Simulation summary

[r²SCAN+U] AlCrIrO6 (No. 102): separation of the two highest valence bands in the VBM spin channel = 0.12 eV
[r²SCAN+rVV10] post-perovskite CaO3Pt: formation energy per atom = -1.85 eV/atom
[r2SCAN] CaGa2MgZn (No. 119): average partial charge on calcium by Bader partitioning = 1.39 e, average partial charge on magnesium by Bader partitioning = 1.48 e, average partial charge on zinc by Bader partitioning = -0.43 e, average partial charge on gallium by Bader partitioning = -1.22 e
[r²SCAN+U] α-FeHO2: site-averaged Fe spin moment (incl. induced contributions) = 5 Bohr magnetons
[SOGGA] Ge8PbSi3 (No. 156), sheared by +2.25% between the [1-100] and [11-20] axes: min. optical phonon freq. at Γ (imag. as negative) = 23.64 cm⁻¹
[r²SCAN+rVV10] AgLa6Te5 (No. 12): Te 5s PDOS per atom integrated over occupied states = 1.6, occupied Te 5s band center relative to the Fermi level = -12.12 eV, Te 5p PDOS per atom integrated over occupied states = 4.3, occupied Te 5p band center relative to the Fermi level = -3.87 eV
[LDA] Ge6MoTi2 (No. 21), (001)-plane biaxial strain: +0.5%: volume = 15.0 Å^3/atom
[PBEsol] CaCoNiSn2 (No. 119) (remark: doubtful): MCA energy (positive for easy-axis anisotropy) = 0.031 meV/atom
[r2SCAN] Ga-for-Ge/Si substitution at the CoSi2(001)/Si0.5Ge0.5(001) heterointerface, 0.81×10¹⁴/cm² (remark: another sort of site lies lower; an idealized interface; this method failed its lab check): electron barrier change due to interface doping, Φ_Bn(doped) − Φ_Bn(clean) = 0.07 eV
[r2SCAN] Al2Ca2Zn15 (No. 166): Zn 3d PDOS per atom integrated over occupied states = 10, occupied Zn 3d band center relative to the Fermi level = -7.83 eV, Al 3p PDOS per atom integrated over occupied states = 3.4, occupied Al 3p band center relative to the Fermi level = -3.79 eV
[r2SCAN] K2O4RbTc (No. 121): density of states effective mass for electrons = 2.0 m_0, effective conduction band density of states (300 K) = 7.4e+19 cm^-3, E_CB2 − E_CB1 = 0.77 eV, effective mass of holes = 9.8 m_0, valence band DOS mass = 14 m_0, hole effective density of states (Nv) at 300 K = 1.3e+21 cm^-3
[r²SCAN with HSE06 band edges] alumotantite (AlO4Ta), oxygen vacancy, Wyckoff position 8d at (0.23, 0.19, 0.08), chemical potential limit that minimizes the defect formation energy (remark: further charges may be stable): midgap formation energy = -0.33 eV
[r2SCAN] Ag2NiAl4 (R-3m): formation energy per atom = -0.13 eV/atom
[r²SCAN+U] ZnNi4O5 (C2/m): constant-volume specific heat (Cv, 298 K) = 0.535 J g⁻¹ K⁻¹
[r²SCAN+U] BaFe2O4 (No. 36): shear modulus μ = 32.3 GPa, E = 84.5 GPa, Poisson coefficient = 0.31, ρ_calc = 4.77 g/cm3, bulk modulus of elasticity = 71.5 GPa, universal anisotropic index = 0.14; vs measured: density = 4.806 g/cm³ (orthorhombic, X-ray density, XRD Rietveld refinement)
[r2SCAN] orthorhombic CMo2, Ag at infinite dilution (remark: it replaces Mo): dissolution energy at saturation = 2.69 eV, solute-induced volume change = 2.8 Å³ per solute atom
[HSE06] CdZnS2 (Pmc21), (110) surface, ending in CdZnS2 over CdZnS2, from the bulk band edges: E_vac − E_VBM = 6.66 eV
[r²SCAN+rVV10] ordered YTe0.5Se0.5 (No. 160): stiffness coefficient c11 = 121 GPa, stiffness coefficient c12 = 41.5 GPa, stiffness coefficient c13 = 58.8 GPa, stiffness coefficient c33 = 130 GPa, stiffness coefficient c44 = 61.2 GPa, stiffness coefficient c14 = -12.2 GPa
[PBEsol] Ba2Mg2P4Sr (No. 12) (remark: doubtful: the gap is so narrow that the bands may be crossed or inverted): calculated direct gap E_g,dir = 0.188 eV
[r2SCAN] Ni4Sc3Si2Sn2 (No. 71): Sc 3d partial density of states at the Fermi level per eV per Sc atom = 0.54, Ni 3d partial density of states at the Fermi level per eV per Ni atom = 0.42, Sn 5s partial density of states at the Fermi level per eV per Sn atom = 0.012, Sn 5p partial density of states at the Fermi level per eV per Sn atom = 0.30, Si 3p partial density of states at the Fermi level per eV per Si atom = 0.27
[r2SCAN] AsPRu (No. 31): stiffness coefficient c44 = 160 GPa, stiffness coefficient c55 = 89.7 GPa, stiffness coefficient c66 = 167 GPa
[r2SCAN] Al3Pd2Sc3Si (No. 189): volume = 17.5 Å^3/atom
[r2SCAN] Ni2Si2Th (No. 139) (remark: metallic, and in good metals electrons carry most of the heat): B/G = 1.95, longitudinal sound velocity = 5.61 km/s, sound velocity v_T (shear mode) = 3.10 km/s, average sound speed v_avg = 3.45 km/s, Debye temperature T_D = 410 K, glass limit of κ_lat = 1.0 W/(m K)
[r2SCAN] Ba4O6Pt (No. 167), 300 K: cubic-to-harmonic force ratio in percent at classical thermal displacements = 18, percent 4-phonon contribution to τ⁻¹ of heat-carrying phonons = 5, wave-like tunneling share of κ_L in percent = 11